Simulation summary

| Formula | Symmetry | Theory | Result |
|---|---|---|---|
| C15H16N2O5 | P21 | r2SCAN+rVV10 shifted to the HSE06 gap | long-wavelength refractive index 1.77; ε$_∞$ 3.13; optical constant n at 589 nm 1.83; birefringence in the long-wavelength limit 0.333; birefringence Δn at 589 nm 0.415; V-number 16 |
| CaTi$_4$O$_8$ | No. 12 | r2SCAN+U shifted to the HSE06 gap | long-wavelength refractive index 2.24; ε$_∞$ 5.01; optical constant n at 589 nm 2.12; birefringence in the long-wavelength limit 0.580; birefringence Δn at 589 nm 0.447; E$_{onset}$ (direct absorption, α = 1/μm) 1.53 eV |
| CaAg6Cl8 | P-3 | r2SCAN+rVV10 shifted to the HSE06 gap | long-wavelength refractive index 1.98; ε$_∞$ 3.91; optical constant n at 589 nm 2.03; birefringence in the long-wavelength limit 0.072; birefringence Δn at 589 nm 0.082; V-number 26 |
| RbSrPSe$_4$ | No. 11 | r2SCAN+rVV10 shifted to the HSE06 gap | long-wavelength refractive index 2.19; ε$_∞$ 4.81; optical constant n at 589 nm 2.31; birefringence in the long-wavelength limit 0.071; birefringence Δn at 589 nm 0.095; E$_{onset}$ (direct absorption, α = 1/μm) 2.92 eV |
| Fe3Se4 | I41 | r2SCAN shifted to the HSE06 gap | long-wavelength refractive index 3.17; ε$_∞$ 10.1; optical constant n at 589 nm 2.98; birefringence in the long-wavelength limit 0.155; birefringence Δn at 589 nm 0.451; E$_{onset}$ (direct absorption, α = 1/μm) 1.28 eV |
| KBi3O4I2 | Amm2 | r2SCAN shifted to the HSE06 gap with spin–orbit coupling | long-wavelength refractive index 2.41; ε$_∞$ 5.82; optical constant n at 589 nm 2.67; birefringence in the long-wavelength limit 0.207; birefringence Δn at 589 nm 0.341; E$_{onset}$ (direct absorption, α = 1/μm) 2.27 eV |
| LaInF$_6$ | No. 225 | r2SCAN shifted to the HSE06 gap | long-wavelength refractive index 1.38; ε$_∞$ 1.91; optical constant n at 589 nm 1.39; V-number 79; E$_{onset}$ (direct absorption, α = 1/μm) 8.87 eV; theoretical E$_{onset}$ − E$_g$ 0.72 eV |
| La2Cu2O5 | P-1 | r2SCAN shifted to the HSE06 gap | long-wavelength refractive index 2.31; ε$_∞$ 5.34; optical constant n at 589 nm 2.50; birefringence in the long-wavelength limit 0.204; birefringence Δn at 589 nm 0.346; E$_{onset}$ (direct absorption, α = 1/μm) 2.71 eV |
| (H3O)K(HSO4)2 | P21/c | r2SCAN shifted to the HSE06 gap | long-wavelength refractive index 1.50; ε$_∞$ 2.24; optical constant n at 589 nm 1.51; birefringence in the long-wavelength limit 0.065; birefringence Δn at 589 nm 0.067; V-number 88 |
| FrTa(AsO$_4$)$_2$ | No. 12 | r2SCAN shifted to the HSE06 gap | long-wavelength refractive index 1.72; ε$_∞$ 2.96; optical constant n at 589 nm 1.75; birefringence in the long-wavelength limit 0.031; birefringence Δn at 589 nm 0.032; V-number 38 |
| RbTl$_3$U$_2$S$_6$ | No. 12 | r2SCAN+rVV10 shifted to the HSE06 gap | long-wavelength refractive index 2.45; ε$_∞$ 5.99; optical constant n at 589 nm 2.66; birefringence in the long-wavelength limit 0.117; birefringence Δn at 589 nm 0.140; E$_{onset}$ (direct absorption, α = 1/μm) 2.31 eV |
| Sr$_2$CrO$_4$Cl | No. 57 | r2SCAN+U shifted to the HSE06 gap | long-wavelength refractive index 1.83; ε$_∞$ 3.34; optical constant n at 589 nm 1.87; birefringence in the long-wavelength limit 0.034; birefringence Δn at 589 nm 0.032; E$_{onset}$ (direct absorption, α = 1/μm) 2.55 eV |
| KAg$_3$TiS$_4$ | No. 215 | r2SCAN+rVV10 shifted to the HSE06 gap | long-wavelength refractive index 2.26; ε$_∞$ 5.10; optical constant n at 589 nm 2.41; E$_{onset}$ (direct absorption, α = 1/μm) 3.05 eV; theoretical E$_{onset}$ − E$_g$ 0.56 eV; E$_{onset}$ (direct absorption, α = 10/μm) 3.35 eV |
| beta-WCl$_6$ | - | r2SCAN+rVV10 shifted to the HSE06 gap | long-wavelength refractive index 2.35; ε$_∞$ 5.52; optical constant n at 589 nm 2.68; birefringence in the long-wavelength limit 0.091; birefringence Δn at 589 nm 0.204; E$_{onset}$ (direct absorption, α = 1/μm) 2.71 eV |
| LiHgInF$_6$ | No. 102 | r2SCAN shifted to the HSE06 gap | long-wavelength refractive index 1.55; ε$_∞$ 2.40; optical constant n at 589 nm 1.56; birefringence in the long-wavelength limit 0.027; birefringence Δn at 589 nm 0.028; V-number 51 |
| LuBi$_3$O$_4$Cl$_4$ | No. 38 | r2SCAN shifted to the HSE06 gap with spin–orbit coupling | long-wavelength refractive index 2.29; ε$_∞$ 5.25; optical constant n at 589 nm 2.38; birefringence in the long-wavelength limit 0.163; birefringence Δn at 589 nm 0.185; V-number 19 |